At the HSE06 level, Mg1 Ni2 O3 in Immm, No. 71 shows a maximum absolute local magnetic moment on Ni (atomic-sphere integration) of 1.69 Bohr magnetons. According to HSE06, Fe3 O6 Rb5 in I-42d, No. 122 has a maximum absolute local magnetic moment on Fe (atomic-sphere integration) of 3.73 Bohr magnetons and a maximum absolute local magnetic moment on O (atomic-sphere integration) of 0.15 Bohr magnetons. According to HSE06, NH4NiGa2(PO4)3·2H2O in C2/c has a maximum absolute local magnetic moment on Ni (atomic-sphere integration) of 1.74 Bohr magnetons. According to HSE06, F5 O7 V4 in P1, No. 1 has a maximum absolute local magnetic moment on V (atomic-sphere integration) of 0.66 Bohr magnetons and a maximum absolute local magnetic moment on O (atomic-sphere integration) of 0.10 Bohr magnetons. According to HSE06, Ba2 Cu1 S5 Te1 in Cmc21, No. 36 has a maximum absolute local magnetic moment on Cu (atomic-sphere integration) of 0.40 Bohr magnetons and a maximum absolute local magnetic moment on S (atomic-sphere integration) of 0.12 Bohr magnetons. At the HSE06 level, Cr2 K1 O4 in P2/m, No. 10 shows a maximum absolute local magnetic moment on Cr (atomic-sphere integration) of 2.37 Bohr magnetons. At the HSE06 level, Nb3 S6 Ti1 in P6322, No. 182 shows a maximum absolute local magnetic moment on Ti (atomic-sphere integration) of 0.81 Bohr magnetons. According to HSE06, Br4 I2 Rb2 W1 in I4/mmm, No. 139 has a maximum absolute local magnetic moment on W (atomic-sphere integration) of 1.33 Bohr magnetons.